Calculated properties

Crystal	Symmetry	System	Theory	Calculated band gap [eV]	expt.
ordered K₀.₅Na₀.₅TaO₃	Fm3̄m	(001) in-plane biaxial strain of -1.5%	HSE	3.7	-
Ta₃AuN (tantalum gold nitride)	Cmcm	-	r²SCAN	0.0	-
Ga2PN	P4/mmm	-	DFT-LDA	0.0	-
hafnium pyrovanadate (HfV₂O₇)	P6₃/mmc	-	r²SCAN	3.0	-
BiAsO3	P21	-	DD-RSH-CAM with spin-orbit coupling	4.2	-
Cd₇S₅Se₂	R3m	-	HSE	1.7	-
HfVIrAl	F-43m	-	HSE	1.5	-
tin dioxide (SnO₂)	P3̄m1	-	DD-r2SCANH	5.0	SnO2 (phase not stated): band gap = 3.5 eV (approximate value, undoped n-type)